When trigonal HfZrO (space group P31m) is calculated with r2SCAN, harmonic, the upper bound over lower bound of the lowest forbidden phonon frequency range (DFT-r2SCAN, 1 if there is none) is 1.45, the r2SCAN ZPE is 44.7 meV per atom and the phonon entropy at 298 K calculated with r2SCAN is 79.5 J/(mol K).
When doubly ordered perovskite NaHoNiWO6 is calculated with r2SCAN+U, the heat capacity at constant volume (50 K) is 30 J/(mol K), the heat capacity at constant volume (100 K) is 83 J/(mol K), the heat capacity at constant volume (200 K) is 156 J/(mol K), the heat capacity at constant volume (298 K) is 193 J/(mol K), the heat capacity at constant volume (600 K) is 232 J/(mol K) and the heat capacity at constant volume (1000 K) is 243 J/(mol K).
We ran r²SCAN on trigonal Li3CeP2 (space group P-3m1) and found that its E_hull is 0.0 meV per atom, its cohesive energy Ec is 3.71 eV per atom, its total density of states (TDOS) at EF is 0.06 per eV per atom, its unrenormalised electronic heat capacity coefficient is 0.90 mJ/(mol K²) and its calculated density is 3.54 g cm⁻³.
When orthorhombic Y3Ir2Si2 (space group Cmcm) is calculated with r²SCAN, the E_hull is 0.0 meV per atom, the cohesive energy Ec is 6.21 eV per atom, the total density of states (TDOS) at EF is 0.46 per eV per atom, the unrenormalised electronic heat capacity coefficient is 7.56 mJ/(mol K²), the calculated density is 8.41 g cm⁻³ and the E_form (SOC) is -1.071 eV per atom.
We ran r²SCAN on tetragonal MoRh6Zn (space group P4/mmm) and found that its E_hull is 18 meV per atom, its cohesive energy Ec is 5.20 eV per atom, its total density of states (TDOS) at EF is 0.86 per eV per atom, its unrenormalised electronic heat capacity coefficient is 16.16 mJ/(mol K²) and its calculated density is 11.66 g cm⁻³.
We ran PBEsol+DMFT on a (10-10) film of CoNiGe (about 11 Å thick (on the ordered crystal's own axes)) and found that its Sommerfeld parameter γ is 22.761 mJ/(mol K²).
We ran r²SCAN on rhombohedral Sc4Pt2Zn (space group R-3m) and found that its E_hull is 31 meV per atom, its cohesive energy Ec is 5.06 eV per atom, its total density of states (TDOS) at EF is 0.57 per eV per atom, its unrenormalised electronic heat capacity coefficient is 9.45 mJ/(mol K²), its calculated density is 7.67 g cm⁻³ and its E_form (SOC) is -0.930 eV per atom.
When CaPtSb (space group P-6m2) is calculated with r²SCAN, the E_hull is 51 meV per atom, the cohesive energy Ec is 4.47 eV per atom, the total density of states (TDOS) at EF is 0.38 per eV per atom, the unrenormalised electronic heat capacity coefficient is 2.73 mJ/(mol K²), the calculated density is 8.20 g cm⁻³ and the E_form (SOC) is -1.006 eV per atom.
When SrIrCu3 (space group Cmcm) is calculated with r²SCAN, the E_hull is 120 meV per atom, the cohesive energy Ec is 4.15 eV per atom, the total density of states (TDOS) at EF is 0.42 per eV per atom, the unrenormalised electronic heat capacity coefficient is 4.95 mJ/(mol K²), the calculated density is 9.16 g cm⁻³ and the E_form (SOC) is -0.029 eV per atom.
We ran r²SCAN on BaPdPt2Si2 (space group P-3m1) and found that its E_hull is 71 meV per atom, its cohesive energy Ec is 5.34 eV per atom, its total density of states (TDOS) at EF is 0.46 per eV per atom, its unrenormalised electronic heat capacity coefficient is 6.48 mJ/(mol K²), its calculated density is 9.70 g cm⁻³ and its E_form (SOC) is -0.851 eV per atom.
We ran r²SCAN on monoclinic Li2ScNpS4 (space group P2/m) and found that its E_hull is 42 meV per atom, its cohesive energy Ec is 4.85 eV per atom, its total density of states (TDOS) at EF is 0.03 per eV per atom, its unrenormalised electronic heat capacity coefficient is 0.48 mJ/(mol K²), its calculated density is 4.44 g cm⁻³ and its E_form (SOC) is -1.916 eV per atom.
When triclinic Na2HPO4·H2O (space group P-1) is calculated with r²SCAN, the lattice vibrational entropy at 50 K is 12 J/(mol K), the lattice vibrational entropy at 100 K is 48 J/(mol K), the lattice vibrational entropy at 200 K is 120 J/(mol K), the lattice vibrational entropy at 298 K is 178 J/(mol K), the lattice vibrational entropy at 600 K is 310 J/(mol K) and the lattice vibrational entropy at 1000 K is 426 J/(mol K).